{"compound": "trigonal AgP2S6Sc", "space_group": "#163", "method": "HSE06+D3", "magnetic moment [μB per formula unit]": 0.00}
{"compound": "rhombohedral Al2As2O7Sr", "space_group": "#148", "method": "r²SCAN", "total magnetic moment per formula unit [μB]": 0.00}
{"compound": "hexagonal CoH3K", "space_group": "#194", "method": "r²SCAN", "net magnetic moment [μB/formula unit]": 0.00}
{"compound": "orthorhombic MgO4Pt3", "space_group": "#65", "method": "r²SCAN", "net magnetic moment [μB per formula unit]": 0.00}